We ran SevenNet-l3i5 (machine-learned potential) on Sr4AsBiO (space group I4mm) and found that its volume is 30.7 Å³/atom.
When Rb4SrNp3O12 (space group Im-3m) is calculated with r2SCAN+U, the volume is 16.5 Å³/atom.